Calculated properties

Task: estimate the r2SCAN result for L21 TiFe2Ge.
Answer: volume 11.8 Å³/atom